Task: estimate the r²SCAN result for Mg4ZnTe5 (R3m).
Answer: static dielectric constant ε_0 8

Task: estimate the r²SCAN result for Cs2PtH6 (Fm-3m, #225).
Answer: static dielectric constant ε_0 5